With HSE06 with spin–orbit coupling, we obtain for the In0.4375Ga0.5625As0.1875P0.8125/InAlAs (81.25% In) heterojunction, coherently strained to (001)-oriented In0.875Al0.125P a conduction band offset ΔEc (positive if lower in In0.4375Ga0.5625As0.1875P0.8125) of -0.345 eV, a valence band offset ΔEv (positive if lower in In0.8125Al0.1875As) of -0.245 eV, a theoretical Eg(In0.4375Ga0.5625As0.1875P0.8125) of 1.353 eV and a theoretical Eg(In0.8125Al0.1875As) of 0.763 eV. With HSE06 with spin–orbit coupling, we obtain for the AlGaN (56.25% Al)/GaN heterojunction, coherently strained to (0001)-oriented GaN a conduction band offset ΔEc (positive if lower in Al0.5625Ga0.4375N) of -0.648 eV, a theoretical Eg(Al0.5625Ga0.4375N) of 4.22 eV and a theoretical Eg(GaN) of 3.22 eV. With HSE06 with spin–orbit coupling, we obtain for the ZnSSe (56.25% Se)/Zn0.4375Cd0.5Mg0.0625S0.9375Se0.0625 heterojunction, coherently strained to (001)-oriented GaAs a conduction band offset ΔEc (positive if lower in ZnS0.4375Se0.5625) of -0.446 eV, a valence band offset ΔEv (positive if lower in Zn0.4375Cd0.5Mg0.0625S0.9375Se0.0625) of 0.471 eV, a theoretical Eg(ZnS0.4375Se0.5625) of 2.54 eV and a theoretical Eg(Zn0.4375Cd0.5Mg0.0625S0.9375Se0.0625) of 2.57 eV. Calculations on the Al0.8125Ga0.1875As0.125P0.875/GaP heterojunction, coherently strained to (001)-oriented GaP with HSE06 with spin–orbit coupling yield a conduction band offset ΔEc (positive if lower in Al0.8125Ga0.1875As0.125P0.875) of 0.490 eV, a valence band offset ΔEv (positive if lower in GaP) of -0.359 eV, a theoretical Eg(Al0.8125Ga0.1875As0.125P0.875) of 2.087 eV and a theoretical Eg(GaP) of 2.218 eV. Calculations on the In0.125Ga0.875As0.625Sb0.375/Al0.6875Ga0.3125As0.3125Sb0.6875 heterojunction, coherently strained to (001)-oriented InP with HSE06 with spin–orbit coupling yield a conduction band offset ΔEc (positive if lower in In0.125Ga0.875As0.625Sb0.375) of 0.628 eV, a valence band offset ΔEv (positive if lower in Al0.6875Ga0.3125As0.3125Sb0.6875) of 0.0706 eV, a theoretical Eg(In0.125Ga0.875As0.625Sb0.375) of 0.596 eV and a theoretical Eg(Al0.6875Ga0.3125As0.3125Sb0.6875) of 1.29 eV. With HSE06 with spin–orbit coupling, we obtain for the ZnCdSe (25% Zn)/ZnTe heterojunction, coherently strained to (001)-oriented Zn0.25Cd0.75Se a conduction band offset ΔEc (positive if lower in Zn0.25Cd0.75Se) of 1.35 eV, a valence band offset ΔEv (positive if lower in ZnTe) of -0.876 eV, a theoretical Eg(Zn0.25Cd0.75Se) of 1.54 eV and a theoretical Eg(ZnTe) of 2.01 eV. Calculations on the InGaAs (62.5% In)/InGaAs (43.75% In) heterojunction, coherently strained to (001)-oriented In0.375Al0.625As with HSE06 with spin–orbit coupling yield a conduction band offset ΔEc (positive if lower in In0.625Ga0.375As) of 0.0937 eV, a valence band offset ΔEv (positive if lower in In0.4375Ga0.5625As) of 0.0682 eV, a theoretical Eg(In0.625Ga0.375As) of 0.557 eV and a theoretical Eg(In0.4375Ga0.5625As) of 0.719 eV. With HSE06 with spin–orbit coupling, we obtain for the AlGaP (87.5% Al)/AlAsP (81.25% P) heterojunction, coherently strained to (001)-oriented Al0.875Ga0.125P a conduction band offset ΔEc (positive if lower in Al0.875Ga0.125P) of -0.073 eV, a valence band offset ΔEv (positive if lower in AlAs0.1875P0.8125) of -0.097 eV, a theoretical Eg(Al0.875Ga0.125P) of 2.245 eV and a theoretical Eg(AlAs0.1875P0.8125) of 2.076 eV. Calculations on AlSb/InAs0.9375Sb0.0625 on AlSb(001) with HSE06 with spin–orbit coupling yield a conduction band offset ΔEc (positive if lower in AlSb) of -1.469 eV, a valence band offset ΔEv (positive if lower in InAs0.9375Sb0.0625) of 0.062 eV, a theoretical Eg(AlSb) of 1.543 eV and a theoretical Eg(InAs0.9375Sb0.0625) of 0.137 eV. With HSE06 with spin–orbit coupling, we obtain for the GaSb/In0.3125Al0.1875Ga0.5As0.75Sb0.25 heterojunction, coherently strained to (001)-oriented GaSb a conduction band offset ΔEc (positive if lower in GaSb) of -0.495 eV, a valence band offset ΔEv (positive if lower in In0.3125Al0.1875Ga0.5As0.75Sb0.25) of 0.281 eV, a theoretical Eg(GaSb) of 0.589 eV and a theoretical Eg(In0.3125Al0.1875Ga0.5As0.75Sb0.25) of 0.375 eV.